Calculated properties

Within r²SCAN, HfP4S12 [I41/a] is found to have an average electron effective mass of 2.50 m_0. HfNiTeO6 [P-31c] was studied in r2SCAN+U, where its average electron effective mass equals 0.52 m_0. Within r2SCAN-L, Al2Au2GeO6 [C2/m] is found to have an average electron effective mass of 0.59 m_0. Bi2PtFeZr2 [I-42d] was studied in r²SCAN, where its average electron effective mass equals 0.43 m_0. Ga2AlInSb4 [Amm2] was studied in r²SCAN, where its average electron effective mass equals 0.04 m_0. Within LDA, SiBiTe3 [P-31m] is found to have an average electron effective mass of 0.18 m_0. Within r2SCAN+rVV10, LiN3O4·2H2O [C2/c] is found to have an average electron effective mass of 20.00 m_0. Within r2SCAN+U, Li2MnVP4O14 [P1] is found to have an average electron effective mass of 36.00 m_0.